Computed values

| Formula | Space group | Functional | Result |
|---|---|---|---|
| HfPd7Ga2 | I4/mmm | r²SCAN | energy above hull (E$_{hull}$) 52 meV/atom; atomization energy per atom 4.76 eV per atom; D(E$_{F}$) 0.35 per eV per atom; Sommerfeld constant without mass enhancement 8.2 mJ/(mol K²); calculated density 10.97 g/cm3; ΔE$_{f}$ with SOC -0.684 eV per atom |
| cubic NbRhNi$_{4}$ | F$\bar{4}$3m | PBEsol+DMFT | electronic heat capacity coefficient 24.948 mJ/(mol K²) |
| triclinic copper nickel tin sulfide (Cu2NiSnS4) | P1 | r²SCAN | energy above hull (E$_{hull}$) 18 meV/atom; atomization energy per atom 3.88 eV per atom; D(E$_{F}$) 0.10 per eV per atom; Sommerfeld constant without mass enhancement 1.92 mJ/(mol K²); calculated density 4.68 g/cm3; ΔE$_{f}$ with SOC -0.434 eV per atom |
| trigonal Pd$_{2}$PtF$_{9}$ | P321 | PBEsol+DMFT | electronic heat capacity coefficient 30.97 mJ/(mol K²) |
| hexagonal Sc$_{10}$In$_{3}$Sb$_{3}$ | P$\bar{6}$2m | r²SCAN | energy above hull (E$_{hull}$) 0.0 meV/atom; atomization energy per atom 4.18 eV per atom; D(E$_{F}$) 0.51 per eV per atom; Sommerfeld constant without mass enhancement 19.4 mJ/(mol K²); calculated density 5.15 g/cm3; ΔE$_{f}$ with SOC -0.737 eV per atom |
| cubic Al$_{4}$As$_{3}$Bi | P$\bar{4}$3m | PET-OMAD-S (machine-learned potential) | wavenumber of the lowest-lying optical phonon at the Brillouin zone centre (negative if imaginary) 56.19 1/cm; mean linear expansion coefficient α at room temperature 2.054 ppm/K; Grüneisen parameter at room temperature 0.242; constant-pressure heat capacity (Cp) at room temperature 180.32 J/(mol K); entropy at 298.15 K 251.04 J/(mol K) |
| orthorhombic Ag$_{2}$CdGeTe$_{2}$Se$_{2}$ | Fmm2 | r2SCAN+rVV10 | energy above hull (E$_{hull}$) 44 meV/atom; atomization energy per atom 3.00 eV per atom; D(E$_{F}$) 0.004 per eV per atom; Sommerfeld constant without mass enhancement 0.08 mJ/(mol K²); calculated density 5.88 g/cm3; ΔE$_{f}$ with SOC -0.234 eV per atom |
| CaNi2RhB | P4/mmm | r²SCAN | energy above hull (E$_{hull}$) 73 meV/atom; atomization energy per atom 4.96 eV per atom; D(E$_{F}$) 0.10 per eV per atom; Sommerfeld constant without mass enhancement 1.20 mJ/(mol K²); calculated density 6.88 g/cm3 |
| orthorhombic CoSbAs | Pmn2$_{1}$ | r²SCAN | energy above hull (E$_{hull}$) 63 meV/atom; atomization energy per atom 3.53 eV per atom; D(E$_{F}$) 0.28 per eV per atom; Sommerfeld constant without mass enhancement 2.01 mJ/(mol K²); calculated density 7.99 g/cm3; ΔE$_{f}$ with SOC -0.149 eV per atom |
| Ti2C | I41/amd | PBEsol+DMFT | electronic heat capacity coefficient 6.000 mJ/(mol K²) |
| orthorhombic Ba$_{8}$In$_{3}$Ga$_{2}$ | Cmmm | r²SCAN | energy above hull (E$_{hull}$) 91 meV/atom; atomization energy per atom 2.61 eV per atom; D(E$_{F}$) 0.79 per eV per atom; Sommerfeld constant without mass enhancement 24.2 mJ/(mol K²); calculated density 4.52 g/cm3 |
| monoclinic AgCdBeInTe$_{4}$ | Pc | a learned potential, harmonic, at constant volume, on a structure that the potential relaxed and DFT didn't | constant-volume heat capacity C$_{V}$ at 298 K (MLIP, harmonic approximation) 187.2 J/(mol K) |